Computed values

## rhombohedral TiTaZnC in R3m
PBEsol results
direction-averaged ρλ: 11.27 10⁻¹⁶ Ω m²
in-plane ρλ product: 11.11 10⁻¹⁶ Ω m²
out-of-plane (c-axis) ρλ product: 11.61 10⁻¹⁶ Ω m²
polycrystalline Poisson's ratio ν (Hill average): 0.268
isotropic aggregate VP: 5.476 km/s
transverse wave speed cT in a polycrystalline solid: 3.083 km/s

## tetragonal LaTiZnGe2 in I-4m2
r2SCAN results
direction-averaged ρλ: 35.29 10⁻¹⁶ Ω m²
in-plane ρλ product: 35.02 10⁻¹⁶ Ω m²
out-of-plane (c-axis) ρλ product: 35.85 10⁻¹⁶ Ω m²

## MgLaAg2 in R-3m
PBEsol results
direction-averaged ρλ: 11.34 10⁻¹⁶ Ω m²
in-plane ρλ product: 9.503 10⁻¹⁶ Ω m²
out-of-plane (c-axis) ρλ product: 18.48 10⁻¹⁶ Ω m²
polycrystalline Poisson's ratio ν (Hill average): 0.332
isotropic aggregate VP: 3.623 km/s
transverse wave speed cT in a polycrystalline solid: 1.819 km/s

## rhombohedral ZrTiAs2 in R-3m
PBEsol results
direction-averaged ρλ: 11.50 10⁻¹⁶ Ω m²
in-plane ρλ product: 11.55 10⁻¹⁶ Ω m²
out-of-plane (c-axis) ρλ product: 11.39 10⁻¹⁶ Ω m²
polycrystalline Poisson's ratio ν (Hill average): 0.277
isotropic aggregate VP: 5.736 km/s
transverse wave speed cT in a polycrystalline solid: 3.184 km/s